compound & space group & theory & result \\
\hline
In4NPAs2 & P-42m & GFN1-xTB (tight binding) & unit-cell volume (8 atoms) 195.2 Å³ \\
Ba$_{2}$PtGa & R3m, rhombohedral & SevenNet-l3i5 (machine-learned potential) & unit-cell volume (hexagonal axes) 485.2 Å³; number of atoms in the cell 12; volume per atom 40.44 Å³ \\
ordered GeS$_{0.5}$Te$_{0.5}$ & R$\bar{3}$m, rhombohedral & HSE06 & unit-cell volume (hexagonal axes, 24 atoms) 549.5 Å³ \\
Hf4ZrSSe9 & Cm & HSE06+D3 & unit-cell volume 761.1 Å³; number of formula units Z 2; volume per atom 25.37 Å³ \\
Na3WO4Cl & P4/nmm & r2SCAN0 & unit-cell volume (18 atoms) 292.3 Å³ \\
Be4TeSe3 & P-43m & r2SCAN & unit-cell volume 148.6 Å³; number of formula units Z 1; volume per atom 18.57 Å³ \\
ZnNb$_{4}$S$_{8}$ & F$\bar{4}$3m, cubic & r2SCAN+rVV10 & unit-cell volume 997.4 Å³; number of atoms in the cell 52 \\
orthorhombic zinc tin nitride & Pna2$_{1}$, orthorhombic & rev-vdW-DF2 & unit-cell volume (Z = 4) 219.4 Å³ \\
CaRhGe$_{3}$ & I4mm, tetragonal & r2SCAN & unit-cell volume (10 atoms) 192.8 Å³ \\
Ba4Te3Se & Cmmm & r2SCAN+rVV10 & unit-cell volume 661.8 Å³; number of atoms in the cell 16 \\
Cs2PbMgTe4 & Fddd & r2SCAN+rVV10 & unit-cell volume 2824 Å³; number of formula units Z 8; volume per atom 44.13 Å³ \\
FeNi$_{2}$Pt & P4/mmm, tetragonal & r2SCAN+rVV10 & unit-cell volume (4 atoms) 48.52 Å³ \\
Pb$_{3}$CdTe$_{4}$ & Pmmm, orthorhombic & GFN1-xTB (tight binding) & unit-cell volume (Z = 1) 238.6 Å³; volume per atom 29.82 Å³ \\
CsCl-type ruthenium aluminide & - & LDA & unit-cell volume (2 atoms) 25.84 Å³; volume per atom 12.92 Å³ \\
Ir$_{3}$Zn$_{5}$ & Amm2, orthorhombic & r2SCAN & unit-cell volume 221.0 Å³; number of atoms in the cell 16 \\
Ba$_{2}$Au$_{7}$Zn$_{12}$ & P$\bar{6}$, hexagonal & r2SCAN & unit-cell volume 390.4 Å³; number of atoms in the cell 21 \\